r2SCAN run on MnCaP₂O₇ (space group P1̄, no. 2) (remark: other calculations of this phase find no net moment) finished: magnetic moment = 5.00 μB per formula unit
HSE06 run on FeLiO₆Cl (space group P312, no. 149) (remark: another spin order may be lower) finished: magnetic moment = 2.00 μB per formula unit
PBE run on In₃Hf₄ (space group P6/mmm, no. 191) finished: magnetic moment = 0.00 μB per formula unit
r2SCAN run on HfRb₂O₃ (space group Cmc2₁, no. 36) finished: magnetic moment = 0.00 μB per formula unit